{"compound": "SnAtBr", "space_group": "Pnma, #62", "method": "r²SCAN+rVV10", "occupied Br 4p band center relative to the valence band maximum [eV]": -2.57}
{"compound": "CsPa2Cl8", "space_group": "P-1", "method": "r²SCAN+rVV10", "occupied Cl 3p band center relative to the valence band maximum [eV]": -5.07}
{"compound": "KIn5S8", "space_group": "C2/m", "method": "DFT (r2SCAN)", "occupied S 3p band center relative to the valence band maximum [eV]": -1.92}
{"compound": "BaPb₂Sn₃Te₆", "space_group": "C2/m, #12", "method": "r²SCAN+rVV10", "occupied Sn 5s band center relative to the valence band maximum [eV]": -5.84, "5p-projected electron count per Sn site in the occupied bands": 1.9, "5s-projected electron count per Te site in the occupied bands": 1.8, "occupied Te 5s band center relative to the valence band maximum [eV]": -10.88, "5p-projected electron count per Te site in the occupied bands": 4.5, "occupied Te 5p band center relative to the valence band maximum [eV]": -2.23}
{"compound": "SrYAuSe2S", "space_group": "Cmcm", "method": "DFT (r2SCAN)", "occupied S 3p band center relative to the valence band maximum [eV]": -3.29}
{"compound": "MnPaSeS2", "space_group": "P21/m", "method": "DFT (r2SCAN)", "occupied Se 4p band center relative to the valence band maximum [eV]": -3.49, "3p-projected electron count per S site in the occupied bands": 4.6, "occupied S 3p band center relative to the valence band maximum [eV]": -4.02}
{"compound": "KHg2SeBr8", "space_group": "P-1", "method": "r²SCAN+rVV10", "occupied Br 4p band center relative to the valence band maximum [eV]": -1.85}
{"compound": "Ce₂H₂BrCl₃", "space_group": "P3m1, #156", "method": "r²SCAN+rVV10", "occupied Br 4p band center relative to the valence band maximum [eV]": -3.66, "3p-projected electron count per Cl site in the occupied bands": 5.3, "occupied Cl 3p band center relative to the valence band maximum [eV]": -4.42}
{"compound": "Tl3Sm2HoTe6", "space_group": "C2/m", "method": "r²SCAN+rVV10", "occupied Te 5s band center relative to the valence band maximum [eV]": -11.23, "5p-projected electron count per Te site in the occupied bands": 4.5, "occupied Te 5p band center relative to the valence band maximum [eV]": -2.70}
{"compound": "BaNiScSe₃", "space_group": "P-1, #2", "method": "r²SCAN+rVV10", "occupied Se 4p band center relative to the valence band maximum [eV]": -3.27}
{"compound": "RbTlGa2I4", "space_group": "P2/m", "method": "r²SCAN+rVV10", "occupied Ga 4s band center relative to the valence band maximum [eV]": -3.50, "4p-projected electron count per Ga site in the occupied bands": 1.0, "5p-projected electron count per I site in the occupied bands": 5.3, "occupied I 5p band center relative to the valence band maximum [eV]": -1.98}
{"compound": "Bi₂TeSI₂", "space_group": "Pm, #6", "method": "r²SCAN+rVV10", "occupied Te 5p band center relative to the valence band maximum [eV]": -1.53, "3p-projected electron count per S site in the occupied bands": 4.6, "occupied S 3p band center relative to the valence band maximum [eV]": -2.14, "5p-projected electron count per I site in the occupied bands": 5.3, "occupied I 5p band center relative to the valence band maximum [eV]": -1.84}
{"compound": "K₂AgTaSe₄", "space_group": "Fddd, #70", "method": "r²SCAN+rVV10", "occupied Se 4p band center relative to the valence band maximum [eV]": -2.02}
{"compound": "SrGe₂As₂", "space_group": "P4₂mc, #105", "method": "r²SCAN+rVV10", "occupied As 4p band center relative to the valence band maximum [eV]": -2.95}
{"compound": "breathing pyrochlore LiInCr₄S₈", "method": "DFT (r2SCAN)", "occupied S 3p band center relative to the valence band maximum [eV]": -2.73}
{"compound": "BiAuS2", "space_group": "P1", "method": "r²SCAN+rVV10", "occupied S 3p band center relative to the valence band maximum [eV]": -2.69}
{"compound": "CsLiPuCl₅", "space_group": "C2/c, #15", "method": "r²SCAN+U", "occupied Cl 3p band center relative to the valence band maximum [eV]": -2.67}
{"compound": "Rb₃Sr₂US₆", "space_group": "C2/m, #12", "method": "r²SCAN+rVV10", "occupied S 3p band center relative to the valence band maximum [eV]": -1.61}
{"compound": "GdCuSnSe3", "space_group": "Cmcm", "method": "DFT (r2SCAN)", "occupied Sn 5s band center relative to the valence band maximum [eV]": -5.96, "5p-projected electron count per Sn site in the occupied bands": 1.5, "4p-projected electron count per Se site in the occupied bands": 4.7, "occupied Se 4p band center relative to the valence band maximum [eV]": -2.81}
{"compound": "CsKWS4", "space_group": "P21/m", "method": "r²SCAN+rVV10", "occupied S 3p band center relative to the valence band maximum [eV]": -1.82}
{"compound": "SrLaPS", "space_group": "R3m, #160", "method": "r²SCAN+rVV10", "occupied S 3p band center relative to the valence band maximum [eV]": -2.47}
{"compound": "RbInVBr₆", "space_group": "P-31c, #163", "method": "r²SCAN+U+rVV10", "occupied V 3d band center relative to the valence band maximum [eV]": -0.76, "4p-projected electron count per Br site in the occupied bands": 5.5, "occupied Br 4p band center relative to the valence band maximum [eV]": -2.74}
{"compound": "Pr₂TeS₂", "space_group": "P-3m1, #164", "method": "r²SCAN+rVV10", "occupied S 3p band center relative to the valence band maximum [eV]": -2.31}
{"compound": "Tl₂CuMnBr₅", "space_group": "Cmc2₁, #36", "method": "r²SCAN+U+rVV10", "occupied Mn 3d band center relative to the valence band maximum [eV]": -4.80, "4p-projected electron count per Br site in the occupied bands": 5.5, "occupied Br 4p band center relative to the valence band maximum [eV]": -3.52}
{"compound": "PbHgMnCl₆", "space_group": "P-31c, #163", "method": "r²SCAN+U+rVV10", "occupied Mn 3d band center relative to the valence band maximum [eV]": -2.78, "3p-projected electron count per Cl site in the occupied bands": 5.6, "occupied Cl 3p band center relative to the valence band maximum [eV]": -2.23}